Calculated properties

Compound; Symmetry; Functional; Remark; Energy of mixing from La2Cu4GeSb3 and La2Cu4GeP3 in the P-4m2 structure [meV/atom]
orthorhombic ordered La₂Cu₄GeSb₀.₅P₂.₅; #42; r2SCAN+SOC; doubtful: it includes the strain energy of another functional's geometry; 4.114